According to DD-RSH-CAM, a strontium vacancy defect in Ruddlesden-Popper SrLa2Al2O7 has an E(-1/-2) - E_VBM of 1.57 eV and an E_CBM - E(-1/-2) of 4.07 eV.
At the r2SCAN level, a palladium-on-silicon substitution in amorphous Si42.86N57.14 (at.%) (averaged over sites) (remark: the same calculation in HSE06 failed its lab check in oxides; a learned potential made the glass) shows an E(+1/0) - E_VBM of -0.07 eV, an E(0/-1) - E_VBM of 0.59 eV, an E(-1/-2) - E_VBM of 1.42 eV, an E(-2/-3) - E_VBM of 2.53 eV, an E(0/-2) - E_VBM of 1.01 eV and an E(-1/-3) - E_VBM of 1.97 eV.
At the HSE06 level, a cobalt-on-gallium substitution in rhombohedral ordered Ga0.5Al1.5O3 (R-3) shows an E(+1/0) - E_VBM of 0.96 eV, an E_CBM - E(+1/0) of 5.92 eV, an E(0/-1) - E_VBM of 2.97 eV, an E_CBM - E(0/-1) of 3.91 eV, an E(-1/-2) - E_VBM of 6.65 eV and an E_CBM - E(-1/-2) of 0.23 eV.
According to r²SCAN+rVV10 with HSE06 band edges, a lanthanum-on-calcium substitution in monoclinic CaCdSn2Se4 (P2/m) has an E(+1/0) - E_VBM of 0.27 eV and an E_CBM - E(+1/0) of 0.00 eV.
According to DD-RSH-CAM, the hydrogen interstitial in tetragonal ordered Cd0.5Zn0.5S (P-4m2) has an E(+1/-1) - E_VBM of 2.55 eV and an E_CBM - E(+1/-1) of 0.60 eV.
According to r2SCAN, a nickel-on-silicon substitution in amorphous Si40N40O20 (averaged over sites) (remark: the same calculation in HSE06 failed its lab check in oxides; a learned potential made the glass) has an E(+1/0) - E_VBM of -0.14 eV, an E(0/-1) - E_VBM of 0.78 eV and an E(-1/-2) - E_VBM of 1.93 eV.
At the r²SCAN+rVV10 with HSE06 band edges level, an antimony vacancy defect in rhombohedral SbSiTe3 (R-3) (remark: From another starting structure this defect rearranged the whole cell, so a lower form exists, its energies are upper limits, and its levels may be wrong) shows an E(0/-1) - E_VBM of 0.01 eV, an E_CBM - E(0/-1) of 0.91 eV, an E(-1/-2) - E_VBM of 0.05 eV, an E_CBM - E(-1/-2) of 0.87 eV, an E(-2/-3) - E_VBM of 0.11 eV and an E_CBM - E(-2/-3) of 0.81 eV.
At the HSE06 level, interstitial Sc in Bi3ScO6 (R-3) shows an E(+3/+1) - E_VBM of 2.15 eV and an E_CBM - E(+3/+1) of 1.31 eV.
According to r²SCAN+rVV10 with HSE06 band edges, Te on W's site in 2H-WTe2 (P63/mmc) has an E(-1/-2) - E_VBM of 0.87 eV and an E_CBM - E(-1/-2) of 0.37 eV.
According to r²SCAN with HSE06 band edges, interstitial oxygen in rhombohedral ordered Mg0.5Hg0.5O (R-3m) has an E(+1/0) - E_VBM of 0.79 eV, an E_CBM - E(+1/0) of 2.43 eV, an E(0/-2) - E_VBM of 2.65 eV and an E_CBM - E(0/-2) of 0.56 eV.
At the DD-RSH-CAM level, interstitial F in Ag2TiF6 (P42/mnm) (remark: further charges may be stable) shows an E(0/-1) - E_VBM of 2.66 eV and an E_CBM - E(0/-1) of 4.88 eV.
At the r²SCAN with HSE06 band edges level, interstitial Li in zinc-blende BP (F-43m) shows an E(+1/0) - E_VBM of 1.91 eV and an E_CBM - E(+1/0) of 0.05 eV.